Q: What does r²SCAN give for Ti3Sn2O10 in Cmm2?
A: The electron band mass is 1.20 mₑ.

Task: estimate the r²SCAN+SOC result for n-type conduction in Bi2Ge3O9 in P63/m.
Answer: Seebeck coefficient at 300 K and a carrier concentration of 1e+18 cm⁻³ -538 uV/K, Seebeck coefficient at 300 K and a carrier concentration of 1e+19 cm⁻³ -342 uV/K, Seebeck coefficient at 300 K and a carrier concentration of 1e+20 cm⁻³ -170 uV/K and Seebeck coefficient at 300 K and a carrier concentration of 1e+21 cm⁻³ -62 uV/K

Q: What does r²SCAN+U give for NbVO4 in C2/c?
A: The electron band mass is 3.30 mₑ.

Q: What does r²SCAN give for NdCrB4 in Cmmm (remark: metallic, and in good metals electrons carry most of the heat)?
A: The average sound velocity vm is 5.97 km s⁻¹, the fastest elastic wave speed in any crystal direction is 8.67 km s⁻¹, the min. single-crystal sound speed (all directions) is 4.90 km s⁻¹, the polycrystalline acoustic impedance is 52.6 MRayl and the κ_min (Cahill, 300 K) is 1.58 W/mK.